At the r²SCAN level, TiCo$_5$Ga$_2$ (I4/mmm, no. 139) shows an imaginary part of the dielectric constant due to interband transitions at 0.5 eV of 33, an imaginary part of the dielectric constant due to interband transitions at 0.75 eV of 29, an imaginary part of the dielectric constant due to interband transitions at 1 eV of 37, an imaginary part of the dielectric constant due to interband transitions at 1.25 eV of 32, an imaginary part of the dielectric constant due to interband transitions at 1.5 eV of 31 and an imaginary part of the dielectric constant due to interband transitions at 2 eV of 24.
According to r2SCAN+rVV10, CsCu$_{15}$Sn$_{16}$ (P-3m1, no. 164) has a Wulff-averaged surface energy of 0.69 J m⁻², a relative area of the most exposed facet family in the Wulff construction of 51 %, a flatness of the equilibrium crystal habit of 1.94, an elongation of the equilibrium morphology of 1, a degree of sphericity of the equilibrium crystal habit of 0.82 and a formation energy E$_f$ of 5 nm NPs of 0.108 eV per atom.
At the PET-OMat-S+D3(BJ) (machine-learned potential) level, Mg$_2$Bi$_3$As (C2, no. 5) (remark: doubtful: it relaxed to a cell whose proportions differ from the given one's by over 8%) shows a lowest zone-center optical phonon frequency (negative if imaginary) of -29.69 cm⁻¹.
According to r²SCAN, Al2O3 (C2/m) has a Fröhlich polaron constant α of conduction electrons of 1.61, a polaron binding energy for electrons of 167 meV, an electron polaron effective mass of 0.55 m₀, a Fröhlich coupling constant α for holes of 7.72 and an average longitudinal optical (LO) phonon energy of 102 meV.
According to r2SCAN+rVV10 shifted to the HSE06 gap, ordered Cs$_{0.5}$Li$_{0.5}$PmS$_2$ (Cmcm, no. 63) has a long-wavelength refractive index of 2.26, an optical dielectric constant of 5.09, a real refractive index (589 nm) of 2.38, a long-wavelength birefringence of 0.049, a 589 nm birefringence of 0.067 and a direct optical absorption onset E$_{onset}$ at 1 μm⁻¹ of 3.12 eV.
At the HSE06 level, MgZr$_3$ (Pmmn, no. 59) shows a calculated electronic band gap of 0.0 eV.
At the HSE06 level, C$_7$H$_6$HgI$_2$N$_2$ (P2$_1$/c, no. 14) shows a calculated E$_g$^dir of 3.37 eV, a bandgap calculated with spin–orbit coupling (SOC) of 3.19 eV and a calculated direct band gap with SOC of 3.21 eV.
According to r²SCAN, CaLaNi2Pt6B2 (Cmmm) has a plasma energy ħω_p of 2.76 eV, a root mean square (RMS) electron velocity on the Fermi surface of 2.97 ×10⁵ m/s, a ρ$_{0λ}$ product of 23.8 ×10⁻¹⁶ Ω m², an ω$_p$,min of 2.56 eV, a maximum plasma frequency of 3.10 eV and a product of resistivity and electron mean free path along the most favourable axis of 16.6 ×10⁻¹⁶ Ω m².